| Crystal | Space group | System | Theory | Result |
|---|---|---|---|---|
| Cd2Au2ScY | P4/mmm, No. 123 | (110)-plane biaxial strain: +1.5% | r2SCAN | density of states within about 0.2 eV of the Fermi level 0.447 states/eV per atom; energy relative to the unstrained cell 4.571 meV/atom; mean in-plane stress, positive in tension 2.459 GPa |
| NiSi (111) deposited on Ti5Si3 (10-10) | - | - | r²SCAN+rVV10 | work of separation 4.50 J/m²; shortest distance across 2.20 Å; contact potential 0.822 eV |